DFT results

At the r²SCAN+rVV10 level, BaYCuTe₃ (Cmcm) (at a temperature of 300 K) shows a lattice thermal conductivity (a) of 2.5 W/(m K), a lattice thermal conductivity (b) of 1.1 W/(m K) and a lattice thermal conductivity (c) of 1.3 W/(m K).
According to r2SCAN, MnV₂Se₄ (C2/m) (at a temperature of 300 K) has a lattice thermal conductivity (a) of 3.1 W/(m K), a lattice thermal conductivity (b) of 5.6 W/(m K) and a lattice thermal conductivity (c) of 4.4 W/(m K).
At the r²SCAN+rVV10 level, CdSnSbAs (I2₁2₁2₁) (at a temperature of 300 K) shows a lattice thermal conductivity of 4.6 W/(m K), an isotopically pure lattice thermal conductivity of 4.6 W/(m K), a lattice thermal conductivity in 100 nm grains of 2.2 W/(m K), a lattice thermal diffusivity of 3.6 mm²/s, an isochoric heat capacity of 1.28 MJ/(m³ K) and a heat capacity weighted anharmonic linewidth percent of frequency of 1.7.
According to r2SCAN, Zr2FePdBi2 (I-42d) (at 600 K) has a lattice thermal conductivity (a) of 3.2 W/(m K), a lattice thermal conductivity (b) of 3.2 W/(m K) and a lattice thermal conductivity (c) of 3.2 W/(m K).